First-principles data

Task: estimate the r2SCAN+rVV10 result for La2(C3H2O6)3·6H2O in R32.
Answer: zz component of the La electric-field-gradient tensor in its principal axis system -5.81 ×10²¹ V/m², ηQ(La) 0.00, magnitude of the La quadrupole coupling constant 28.9 MHz and highest-frequency La NQR line 6.20 MHz

Task: estimate the r2SCAN with hybrid band edges result for amorphous Al0.8Hf0.2O1.16N0.29/GaN (remark: a learned potential made the glass).
Answer: hole injection barrier 0.646 eV

Task: estimate the HSE06 result for Se on Si's site next to interstitial H in diamond cubic Si in Fd-3m.
Answer: donor level (1+/0) above Ev 1.10 eV and donor level (1+/0) below Ec 0.04 eV

Task: estimate the r²SCAN result for thulium nitride in Fm-3m.
Answer: formation enthalpy -2.13 eV/atom
Measurements on TmN (Fm-3m) find a formation enthalpy of -334 kJ/mol (rock salt).

Task: estimate the r²SCAN result for MgPt2Al9 in I41/amd.
Answer: first-neighbor distance r(Pt–Al) 2.59 Å, nearest-neighbour spacing d(Al–Al) 2.63 Å and first-neighbor distance r(Mg–Al) 3.19 Å

Task: estimate the r²SCAN result for Mg9InSn2 in P4/mmm.
Answer: first-neighbor distance r(Mg–In) 3.14 Å, nearest-neighbour spacing d(Mg–Mg) 3.14 Å and first-neighbor distance r(Mg–Sn) 3.15 Å

Task: estimate the r²SCAN result for the (010) surface of Zn2TaN3 in Cmc21 (remark: on (010), with the saddle 0.19 eV below the gas).
Answer: DFT-r2SCAN reaction barrier for CH4 dissociation starting from the free molecule and clean surface 0.00 eV

Task: estimate the r²SCAN result for Ti2TcSi6 (0 2 1) in C222.
Answer: specific surface energy 1.87 J/m2

Q: What does r²SCAN give for Cs2TiNb6O18 in P-3m1?
A: The in-plane electron effective mass m*ab is 1.8 m_0 and the electron mass parallel to the c-axis is 0.98 m_0.

Task: estimate the r2SCAN with spin–orbit coupling result for BaAl4O7 in Pnma.
Answer: magnitude of the valence-band spin splitting 0.00 meV, linear-in-k valence-band spin-splitting parameter 0.00 eV Å, conduction-band spin splitting 0.00 meV and conduction-band spin-splitting coefficient α 0.00 eV Å

Q: What does r2SCAN+rVV10 give for amorphous Sb37Ge14S49 (remark: a learned potential made the glass)?
A: The constant-volume specific heat (harmonic approximation, 100 K) is 0.220 J g⁻¹ K⁻¹, the constant-volume specific heat (harmonic approximation, 150 K) is 0.271 J g⁻¹ K⁻¹, the constant-volume specific heat (harmonic approximation, 200 K) is 0.300 J g⁻¹ K⁻¹, the constant-volume specific heat (harmonic approximation, 250 K) is 0.316 J g⁻¹ K⁻¹, the constant-volume specific heat (harmonic approximation, 300 K) is 0.326 J g⁻¹ K⁻¹ and the constant-volume specific heat (harmonic approximation, 400 K) is 0.336 J g⁻¹ K⁻¹.

Q: What does r²SCAN give for VAu4 in I4/m?
A: The mean vibrational wavenumber of the V sublattice is 176 1/cm and the mean vibrational wavenumber of the Au sublattice is 91 1/cm.

Task: estimate the r²SCAN result for Rh2SnGe in P21.
Answer: ρ 10.34 g/cm^3, energy above the lowest-energy combination of other phases 103 meV per atom, cohesive energy Ec 4.96 eV/atom and DOS(EF) 0.17 per eV per atom

Task: estimate the PET-OMat-S (machine-learned potential) result for Ga2AlBAs4 in P-42m.
Answer: cell volume per atom 21.0 A^3/atom

Task: estimate the r²SCAN result for Ca2AuZnN in P21/m.
Answer: zz component of the Zn electric-field-gradient tensor in its principal axis system -10.6 ×10²¹ V/m², ηQ(Zn) 0.20, magnitude of the Zn quadrupole coupling constant 31.2 MHz, highest-frequency Zn NQR line 9.30 MHz, zz component of the N electric-field-gradient tensor in its principal axis system 3.09 ×10²¹ V/m² and ηQ(N) 0.49

Q: What does HSE06+D3(BJ) give for SbVS4 in C2/m?
A: The total magnetic moment per atom is 0.33 μB per atom.